## Li3Lu3SeS5 [Cm]
HSE06 hybrid DFT results
cell volume V: 478.0 Å³
number of formula units Z: 2

## KFeO2 (potassium ferrite) [Fd-3m, cubic]
r2SCAN+U results
cell volume V: 604.5 Å³
number of atoms in the cell: 32

## CeAu2Si2 [I4/mmm, tetragonal]
SevenNet-0 (machine-learned potential) results
unit cell volume: 192.7 Å³
number of atoms in the cell: 10

## YAgGa2 [Pnma]
r2SCAN meta-GGA results
unit cell volume (16 atoms): 305.6 Å³

## Pt3Ga [R-3m]
HSE06 hybrid DFT results
cell volume (hexagonal axes, 12 atoms): 177.9 Å³
volume per atom: 14.83 Å³

## CeCoC2 [Cc]
r2SCAN meta-GGA results
cell volume V: 200.3 Å³
number of atoms in the cell: 16

## Ta3Fe [Pm-3n, cubic]
r2SCAN meta-GGA results
unit cell volume: 128.6 Å³
number of formula units Z: 2
volume per atom: 16.08 Å³

## Cd2SbI [I-42d]
r2SCAN+SOC results
unit cell volume (16 atoms): 608.9 Å³
volume per atom: 38.05 Å³

## Li3AuC4 [I4/mmm, tetragonal]
r2SCAN meta-GGA results
unit cell volume (16 atoms): 239.0 Å³

## PtGe2Te2I2Br2 [P-3m1, trigonal]
rev-vdW-DF2 results
cell volume V: 274.2 Å³
number of atoms in the cell: 9

## GaAlPBi [Pmm2]
r2SCAN+SOC results
unit cell volume: 102.7 Å³
number of formula units Z: 1

## NiFeOF3 [Pmn21, orthorhombic]
r2SCAN+U results
unit cell volume (Z = 2): 143.5 Å³

## Ni2CuIn [P4/mmm]
DFT (PBEsol) results
volume of the unit cell: 51.11 Å³
number of formula units Z: 1

## SrLaSi4 [I-4m2]
r2SCAN meta-GGA results
volume of the unit cell (Z = 2): 268.6 Å³

## β-diantimony tetroxide
PET-OMAD-S (machine-learned potential) results
volume of the unit cell (24 atoms): 307.3 Å³

## NaCl-type radium selenide
LAK results
unit cell volume: 329.6 Å³
number of atoms in the cell: 8

## InGaPSb [Pm, monoclinic]
PET-OMat-S (machine-learned potential) results
unit cell volume: 224.9 Å³
number of atoms in the cell: 8

## AuIn [R-3m]
PET-OMAD-S (machine-learned potential) results
remark: doubtful: it relaxed to a cell whose proportions differ from the given one's by over 8%
volume of the unit cell (hexagonal axes): 123.5 Å³
number of atoms in the cell: 6

## Ba2CuO2Br [R-3m]
DFT-LDA results
unit cell volume (hexagonal axes): 443.2 Å³
number of atoms in the cell: 18

## HgAlTlSnBr4 [Cm, monoclinic]
r2SCAN+D3(BJ) results
volume of the unit cell (Z = 2): 500.2 Å³

## BaAu2Se2 [I4/mmm]
DFT (PBE) results
cell volume (Z = 2): 251.4 Å³

## HfZr2TiO8 [I-42m, tetragonal]
DFT (PBEsol) results
unit cell volume: 259.9 Å³
number of atoms in the cell: 24

## Pr2MgReO6 [P21/c]
r2SCAN meta-GGA results
volume of the conventional unit cell: 249.6 Å³
number of formula units Z: 2

## Cs2CaCd2Se4 [C2/m]
r2SCAN+D3(BJ)-ATM results
cell volume V (Z = 2): 572.1 Å³